DFT results

Calculations on AgCoF6 in P-1 with r²SCAN+rVV10 yield a volume of the conventional unit cell of 100.2 Å³ and a number of formula units Z of 1.
Calculations on the sodium molybdenum thallium fluoride NaMoTl2F6 in Fm-3m, cubic with PBEsol yield a volume of the conventional unit cell of 630.8 Å³ and a number of atoms in the cell of 40.